First-principles data

RbTlNpSe<sub>3</sub> [No. 11]; r²SCAN+rVV10; electron m* (∥ b): 5.9 m0
NiCo<sub>3</sub>O<sub>8</sub> [No. 36]; r²SCAN+U; electron DOS effective mass: 6.7 m0; conduction-band effective DOS at 300 K: 4.3e+20 per cm³; energy separation to the next conduction band of the same spin: 0.00 eV; effective mass of holes: 8.1 m0; hole density-of-states effective mass: 10 m0; effective DOS N<sub>v</sub> (T = 300 K): 8.2e+20 per cm³
PbB<sub>2</sub>Cl<sub>8</sub> [No. 15]; r²SCAN+rVV10; mean Bader atomic volume of lead: 23.3 Å³; mean Bader atomic volume of boron: 2.5 Å³; mean Bader atomic volume of chlorine: 29.8 Å³
Be<sub>3</sub>CdCu<sub>3</sub>S<sub>7</sub> [No. 160]; PET-OMAD-S (machine-learned potential); atomic volume: 16.6 Å3/atom
Mo [Im-3m]; r2SCAN; reflectance at 450 nm: 60 %; reflectance at 550 nm: 59 %; reflectance at 633 nm: 60 %; reflectance at 650 nm: 59 %
HgCd2S2Te [P3m1]; r2SCAN; formation energy per atom: -0.51 eV atom⁻¹
C<sub>20</sub>H<sub>28</sub>Cl<sub>2</sub>O<sub>4</sub> [No. 14]; rVV10 (remark: without LO-TO splitting); highest phonon wavenumber at q = 0 (without LO–TO splitting): 3134 cm-1
SrB<sub>2</sub>O<sub>4</sub> [No. 60], Be substitutional on B (Be<sub>B</sub>); HSE06; acceptor level (-/0) above E<sub>v</sub>: 1.75 eV; acceptor level (-/0) below E<sub>c</sub>: 5.08 eV